DFT results

Compound & Space group & Case & Functional & Result \\
\hline
RbCo3O6 & C2/m & - & DFT (LDA) & near-Fermi-level density of states (DOS, window half-width ≈ 0.2 eV) 0.719 states/eV per atom; DOS spin polarization near E$_F$ -80.33 %; largest local spin magnetic moment μ$_{spin}$ 0.544 μB \\
C$_{20}$H$_{26}$CuN$_4$O$_8$ & P$\bar{1}$, triclinic & - & r2SCAN+rVV10 & energy offset ΔE to the next same-spin valence band 0.06 eV \\
α-quartz germanium oxide & - & F$_{O}$–V$_{O}$ pair & DFT (r2SCAN) & complex binding energy ((F$_{O}$-V$_{O}$)$^{•}$ from F$_{O}^{•}$ + V$_{O}^{×}$, positive if bound) 0.35 eV; complex binding energy ((F$_{O}$-V$_{O}$)′ from F$_{O}$′ + V$_{O}^{×}$, positive if bound) 0.55 eV \\
zirconium tungstate & C2/m, monoclinic & - & r2SCAN+rVV10 & zz component of the Zr electric-field-gradient tensor in its principal axis system 4.09 ×10²¹ V/m²; zirconium electric field gradient (EFG) asymmetry parameter 0.30; magnitude of the Zr quadrupole coupling constant 17.4 MHz; Zr NQR frequency ν$_{NQR}$ (highest line) 5.13 MHz; zz component of the W electric-field-gradient tensor in its principal axis system -19.2 ×10²¹ V/m²; tungsten electric field gradient (EFG) asymmetry parameter 0.99 \\
NbMnB$_3$ & Cmcm, orthorhombic & - & r2SCAN+SOC & niobium orbital moment m$_{orb}$ for S ∥ c -0.004 μB; Nb orbital magnetic moment (spin quantization axis along a) -0.004 μB \\
TiSnO4 & Cmmm & - & hybrid DFT (HSE06) & calculated direct gap E$_g$^dir 3.40 eV; calculated SOC-corrected band gap 3.41 eV \\
Sr$_3$SnI$_2$ & Immm, orthorhombic & - & r2SCAN+rVV10 & crystal density 4.42 g/cm^3; E$_{hull}$ (compound itself excluded from the hull) 14 meV per atom; cohesive energy E$_c$ 3.38 eV atom⁻¹ \\
kermesite (antimony oxysulfide) & - & - & HSE06+SOC & intrinsic Seebeck coefficient along the direction of highest electrical conductivity at 900 K -908 μV/K; Seebeck coefficient S of the undoped material at 900 K along the axis of second-highest conductivity 309 μV/K; undoped Seebeck coefficient along the third-best conducting direction at 900 K 1014 μV/K \\